First-principles data

With r²SCAN+rVV10 shifted to the HSE06 gap, we obtain for C₁₀H₁₀N₆O (No. 15) a refractive index extrapolated to infinite wavelength of 1.79, an electronic contribution to the dielectric constant of 3.22, a refractive index at a wavelength of 589 nm of 1.84, a zero-frequency electronic birefringence Δn(0) of 0.458, a double refraction for 589 nm light of 0.520 and an Abbe number Vd of 22.
Calculations on Ba₂PdThO₆ (No. 225) with r²SCAN shifted to the HSE06 gap yield a refractive index extrapolated to infinite wavelength of 2.28, an electronic contribution to the dielectric constant of 5.21, a refractive index at a wavelength of 589 nm of 2.39, an Abbe number Vd of 16, a threshold energy for direct absorption of 1 per micrometer of 3.90 eV and a computed absorption onset relative to the band gap of 0.35 eV.
Calculations on Mg3Ni3MnO8 (R-3m) with r²SCAN+U shifted to the HSE06 gap yield a refractive index extrapolated to infinite wavelength of 2.00, an electronic contribution to the dielectric constant of 3.98, a refractive index at a wavelength of 589 nm of 2.05, a zero-frequency electronic birefringence Δn(0) of 0.028, a double refraction for 589 nm light of 0.030 and an Abbe number Vd of 25.
With r²SCAN shifted to the HSE06 gap, we obtain for AgHg₂BS₄ (No. 31) a refractive index extrapolated to infinite wavelength of 2.71, an electronic contribution to the dielectric constant of 7.33, a refractive index at a wavelength of 589 nm of 3.02, a zero-frequency electronic birefringence Δn(0) of 0.145, a double refraction for 589 nm light of 0.261 and a threshold energy for direct absorption of 1 per micrometer of 1.71 eV.
With r²SCAN+rVV10 shifted to the HSE06 gap, we obtain for Tl₃ErTm₂Te₆ (No. 12) a refractive index extrapolated to infinite wavelength of 3.00, an electronic contribution to the dielectric constant of 9.02, a refractive index at a wavelength of 589 nm of 3.46, a zero-frequency electronic birefringence Δn(0) of 0.094, a double refraction for 589 nm light of 0.099 and a threshold energy for direct absorption of 1 per micrometer of 2.45 eV.
Calculations on La₃BS₆ (No. 36) with r²SCAN shifted to the HSE06 gap yield a refractive index extrapolated to infinite wavelength of 2.41, an electronic contribution to the dielectric constant of 5.80, a refractive index at a wavelength of 589 nm of 2.55, a zero-frequency electronic birefringence Δn(0) of 0.066, a double refraction for 589 nm light of 0.089 and an Abbe number Vd of 13.
Calculations on PbAc₂S₄ (No. 122) with r²SCAN shifted to the HSE06 gap with spin–orbit coupling yield a refractive index extrapolated to infinite wavelength of 2.76, an electronic contribution to the dielectric constant of 7.60, a refractive index at a wavelength of 589 nm of 3.00, a zero-frequency electronic birefringence Δn(0) of 0.051, a double refraction for 589 nm light of 0.084 and an Abbe number Vd of 8.0.
Calculations on Ba3SrRe2O9 (P63/m) with r²SCAN shifted to the HSE06 gap yield a refractive index extrapolated to infinite wavelength of 2.61, an electronic contribution to the dielectric constant of 6.80, a refractive index at a wavelength of 589 nm of 1.00, a zero-frequency electronic birefringence Δn(0) of 0.947, a double refraction for 589 nm light of 1.812 and a threshold energy for direct absorption of 1 per micrometer of 1.37 eV.